Computed values

r2SCAN predicts that wurtzite HgSe in P63mc has a unit cell volume of 118.4 Å³ and a number of formula units Z of 2.
r2SCAN gives Ag3CaGa2 in Cmmm a volume of the conventional unit cell (Z = 2) of 234.0 Å³.